At the r2SCAN+rVV10 level, C16H24N2NiO10S2 (space group P-1) shows an opposite-spin valence band edge below the VBM of 0.00 eV and a conduction band edge splitting ΔE_c between spin channels of 0.00 eV.
According to r2SCAN+U+rVV10, Cr3I7Se (space group P3m1) has an opposite-spin valence band edge below the VBM of 0.12 eV and a conduction band edge splitting ΔE_c between spin channels of 1.68 eV.
At the DFT-r2SCAN level, CEu2I3LiN2 (space group Fd-3m) shows an opposite-spin valence band edge below the VBM of 2.80 eV and a conduction band edge splitting ΔE_c between spin channels of 0.54 eV.
According to r2SCAN+rVV10, CrKMgTe3 (space group P21/m) has an opposite-spin valence band edge below the VBM of 0.22 eV and a conduction band edge splitting ΔE_c between spin channels of 1.21 eV.
At the r2SCAN+rVV10 level, Ra2AgCl6 (space group P21/c) shows an opposite-spin valence band edge below the VBM of 0.25 eV and a conduction band edge splitting ΔE_c between spin channels of 4.15 eV.
According to DFT-r2SCAN, K2BaRuO4 (space group I-4m2) has an opposite-spin valence band edge below the VBM of 0.67 eV and a conduction band edge splitting ΔE_c between spin channels of 0.70 eV.
According to r2SCAN+U, CoGa3Na3O8 (space group R-3m) has an opposite-spin valence band edge below the VBM of 0.15 eV and a conduction band edge splitting ΔE_c between spin channels of 0.27 eV.
At the r2SCAN+U level, NaGaUCl6 (space group P-31c) shows an opposite-spin valence band edge below the VBM of 0.39 eV and a conduction band edge splitting ΔE_c between spin channels of 0.93 eV.